1. V₂MoCr₈ (C2/m, monoclinic): DFT-r2SCAN conventional cell volume (22 atoms) 290.2 Å³, volume per atom 13.19 Å³